Simulation summary

compound & symmetry & system & functional & remark & result \\
\hline
hexagonal Pt$_2$GeSi$_2$ & P6$_3$/mmc & - & DFT (PBEsol) & - & density of electronic states g(E) within roughly 0.2 eV on either side of the Fermi level 0.334 states/eV per atom \\
BeZnPb2As4 & I-42m & on the lattice of BeZnSn2As4 & DFT (r2SCAN) & - & density of electronic states g(E) within roughly 0.2 eV on either side of the Fermi level 0.049 states/eV per atom \\
Ni2Ti3Cu3Al2 & Pm & - & DFT (PBEsol) & doubtful: it relaxed to a cell whose proportions differ from the given one's by over 8% & density of electronic states g(E) within roughly 0.2 eV on either side of the Fermi level 0.965 states/eV per atom; spin polarization ratio near the Fermi energy 0.75 %; max. atomic spin moment m$_s$ 0.262 Bohr magnetons \\
monoclinic ordered GeS$_{1.5}$Te$_{0.5}$ & Pm & lattice fixed to that of Hf$_2$S$_3$Te & DFT (r2SCAN) & - & density of electronic states g(E) within roughly 0.2 eV on either side of the Fermi level 0.207 states/eV per atom \\